First-principles data

| compound | space group | functional | result |
|---|---|---|---|
| Ga4SbAsP2 | I-4 | r2SCAN+rVV10 | unit-cell volume 360.6 Å³; number of atoms in the cell 16; volume per atom 22.54 Å³ |
| WTi | P2_1/m, No. 11 | DFT-r2SCAN | unit cell volume 64.48 Å³; number of atoms in the cell 4; volume per atom 16.12 Å³ |